Simulation summary

| Compound | Symmetry | Functional | Result |
|---|---|---|---|
| CsTlTiF6 | P312 | HSE06 hybrid DFT | computed minimum direct energy gap 5.33 eV; computed energy gap including spin-orbit interaction 5.26 eV; computed smallest direct gap including spin–orbit coupling (SOC) 5.30 eV |
| MnH2Cl4 | #12 | HSE06 hybrid DFT | computed minimum direct energy gap 4.66 eV |
| CuUVO6 | #14 | r2SCAN meta-GGA | computed minimum direct energy gap 0.90 eV |
| Rb3Mn2Br7 | I4/mmm | r2SCAN+U+rVV10 | computed minimum direct energy gap 4.04 eV |